formula  functional  remark  result
R-3m RbLuSe2(0001) on P-3m1 MgCl2(0001)  r²SCAN+rVV10 with HSE06 band edges  -  valence band step from MgCl2 to RbLuSe2 6.98 eV; conduction band step from MgCl2 to RbLuSe2 2.63 eV
tetragonal CuGaSe2(110)/chalcopyrite MgGeP2(110) heterointerface  r²SCAN+rVV10 with HSE06 band edges  not checked against measurements  valence band step from MgGeP2 to CuGaSe2 0.41 eV; conduction band step from MgGeP2 to CuGaSe2 -0.31 eV
α-BiNbO4(010)/cubic Si(110) heterointerface  r²SCAN+rVV10 with HSE06 band edges  -  valence band step from Si to BiNbO4 -2.93 eV
hexagonal WSe2(0001)/tetragonal PrOCl(001) heterointerface  r²SCAN+rVV10 with HSE06 band edges  4f levels left out  valence band step from PrOCl to WSe2 2.74 eV; conduction band step from PrOCl to WSe2 -1.74 eV
trigonal MgCl2(0001)/cubic Ge(111) heterointerface, fit 2  r²SCAN+rVV10 with HSE06 band edges  -  valence band step from Ge to MgCl2 -4.36 eV; conduction band step from Ge to MgCl2 1.97 eV
orthorhombic perovskite NaMgF3(001)/rhombohedral LiTaO3(11-20) heterointerface  r²SCAN+rVV10 with HSE06 band edges  -  valence band step from LiTaO3 to NaMgF3 -2.47 eV; conduction band step from LiTaO3 to NaMgF3 1.89 eV
tetragonal AgAlSe2(110)/tetragonal AgInS2(110) heterointerface, fit 3  r²SCAN+rVV10  this method missed its lab check  valence band step from AgInS2 to AgAlSe2 0.08 eV; conduction band step from AgInS2 to AgAlSe2 1.06 eV
F-43m BeS(110) on P63/m Si3N4(10-10)  r²SCAN+rVV10 with HSE06 band edges  -  valence band step from Si3N4 to BeS 0.27 eV; conduction band step from Si3N4 to BeS -1.44 eV
cubic CdTe(110)/cubic ZnAl2O4(110) heterointerface  r²SCAN+rVV10 with HSE06 band edges  -  valence band step from ZnAl2O4 to CdTe 2.52 eV; conduction band step from ZnAl2O4 to CdTe -2.23 eV
tetragonal Ba3In2O6(001)/tetragonal ZrO2(001) heterointerface  r²SCAN+rVV10 with HSE06 band edges  -  valence band step from ZrO2 to Ba3In2O6 1.63 eV; conduction band step from ZrO2 to Ba3In2O6 -1.95 eV